Simulation summary

| crystal | symmetry | functional | unit cell volume [Å³] | number of formula units Z |
|---|---|---|---|---|
| PSbZn | No. 24 | DFT (LDA) | 256.2 | 4 |